Crystal & Symmetry & Method & Volume per atom [Å3/atom] \\
\hline
Y₅CsTe₈ & C2/m & r2SCAN+rVV10 & 36.6 \\
PdHf₃ & Pm-3n & PBEsol & 19.1 \\